First-principles data

With DFT (LDA), we obtain for hexagonal Mo3InTe3 (P63/m) a volume of the unit cell (Z = 2) of 333.4 Å³.